- FeBi3O7 (C2221, No. 20): MACE-MPA-0 (machine-learned potential) (remark: not the ground state) average volume per atom 14 Å^3/atom